Simulation summary

- Tb3NTe3 [P21/c, no. 14]: HSE06 hybrid DFT (remark: 4f levels left out) computed electronic band gap 1.72 eV
- LaYNi2 [Pmc21, no. 26]: r2SCAN meta-GGA product of resistivity and electron mean free path along the least favourable axis 29.6 ×10⁻¹⁶ Ω m²
- TiNbMoCo [F-43m]: r2SCAN meta-GGA enthalpy of formation -0.16 eV atom⁻¹
- CuHg2AlSe4 [I-4, no. 82]: HSE06 hybrid DFT computed electronic band gap 0.88 eV
- Al17O21N3 [P1, no. 1]: diffusion Monte Carlo on cohesion (with LDA's fixed nodes) atomisation energy per atom calculated with diffusion QMC 6.34 eV atom⁻¹
- CrCmOS2 [C2/m, no. 12]: r2SCAN shifted to the HSE06 gap long-wavelength refractive index 2.83, ε_∞ 8.03, index of refraction at 589 nm 3.20, birefringence in the long-wavelength limit 0.270, birefringence (λ = 589 nm) 0.422, direct absorption onset at α = 1 μm⁻¹ 2.31 eV
- Ra2UPuO6 [Fm-3m, no. 225]: r2SCAN+U U-site μ_spin magnitude (incl. SOC) 0.88 μB, Pu-site μ_spin magnitude (incl. SOC) 4.14 μB
- Rh3SnB(100) slab [I4/mcm, no. 140]: r2SCAN meta-GGA electron work function 4.29 eV